When Va_S⁰ (6-fold site) in Li1 S2 Sb1 (space group R3̄) (48-atom cell, from the pure elements) is calculated with PET-MAD-S 1.6 (machine-learned potential), the formation energy is 1.76 eV.
We ran r2SCAN+D4 on a neutral N vacancy in Ho2YbN2 (space group P-3m1) (N-rich) and found that its formation energy is 4.59 eV.
When Cᵢ⁰ in Co2 Ni3 Pt2 (space group C2/m) (28-atom cell, from the pure elements) is calculated with r2SCAN, the formation energy is 1.81 eV.
We ran r2SCAN on Va_O⁰ in ordered In₁.₅Ga₀.₅O₃ (space group Ia3̄) (O-rich) and found that its formation energy is 4.15 eV.